First-principles data

When monoclinic ZnWO4 (zinc tungsten oxide) [No. 13] is calculated with HSE06 hybrid DFT, the shortest Zn nearest-neighbour distance is 2.049 Å and the distance from Zn to its farthest first-shell neighbor is 2.239 Å.